Computed values

compound  space group  theory  result
orthorhombic Pd3Sn  Pmmn  r2SCAN meta-GGA  density of states at the Fermi level with spin-orbit coupling 0.37 per eV per atom
hexagonal Pd2AgAu3In3  P-62m  r2SCAN meta-GGA  density of states at the Fermi level with spin-orbit coupling 0.28 per eV per atom
rhombohedral Ni3AuBi8  R-3  r2SCAN meta-GGA  density of states at the Fermi level with spin-orbit coupling 0.44 per eV per atom
tetragonal Ba8As5Te  I-4  r²SCAN+rVV10  density of states at the Fermi level with spin-orbit coupling 0.68 per eV per atom
trigonal Au4Ga3Sb3  P3m1  r2SCAN meta-GGA  density of states at the Fermi level with spin-orbit coupling 0.35 per eV per atom
cubic BaRhSn  P2_13  r2SCAN meta-GGA  density of states at the Fermi level with spin-orbit coupling 0.79 per eV per atom
YAuAl3  I4mm  r2SCAN meta-GGA  density of states at the Fermi level with spin-orbit coupling 0.23 per eV per atom
NbCoIrAl  F-43m  r2SCAN meta-GGA  density of states at the Fermi level with spin-orbit coupling 0.06 per eV per atom; cohesive energy E_c including the spin-orbit interaction 5.91 eV atom⁻¹
orthorhombic Ag4Zn5Sn  Immm  r2SCAN meta-GGA  density of states at the Fermi level with spin-orbit coupling 0.28 per eV per atom
NaYbP2S6  P-1  r2SCAN meta-GGA  density of states at the Fermi level with spin-orbit coupling 0.54 per eV per atom
orthorhombic Y2AuSn  Amm2  r2SCAN meta-GGA  density of states at the Fermi level with spin-orbit coupling 0.36 per eV per atom